[r2SCAN] Nb₂Cu (No. 129): bulk modulus B0 = 175 GPa
[r2SCAN] ordered Hf₀.₇₅Ti₀.₂₅O₂ (No. 121), self-trapped hole (STH): trapping energy = 0.51 eV, level position above the VBM = 1.71 eV, lattice deformation energy = 1.20 eV, activation energy for hopping = 0.27 eV
[r2SCAN+rVV10] SnGe2Si9 (Cm), Pb substituting for Sn, 1 in 4: substitution energy = 0.73 eV
[r2SCAN] RbNpSbO₆ (No. 74): volume per atom = 16.9 Å³ per atom